O10Sr7V2 (I4/mmm) by r2SCAN+U → net magnetization 0.00 μB/atom